{"compound": "orthorhombic TiCu3Au4", "space_group": "Pmma", "method": "DFT-r2SCAN", "formation energy [eV/atom]": -0.2}
{"compound": "Zr4Ru7As6", "space_group": "Im-3m", "method": "DFT-r2SCAN", "formation energy [eV/atom]": -0.8}
{"compound": "cubic ZrTaNb2", "space_group": "Fm-3m", "method": "DFT (LDA)", "formation energy [eV/atom]": 0.1}
{"compound": "tetragonal Ba2OTe", "space_group": "P4/nmm", "method": "r2SCAN+rVV10", "formation energy [eV/atom]": -2.5}